Simulation summary

[DFT (r2SCAN)] intermetallic Sr₂Pd₂Al₃ (C2/m, monoclinic): elastic shear modulus = 32.9 GPa, Young's modulus E = 84.3 GPa, Poisson ratio (ν) = 0.28, density ρ = 4.93 g cm⁻³, bulk modulus B = 62.6 GPa, universal elastic anisotropy index = 1.5
[r²SCAN+rVV10] C₁₃H₁₁BrN₂O (P1̄, triclinic): abs(C_Q) for Br = 555 MHz, highest-frequency Br NQR line = 278 MHz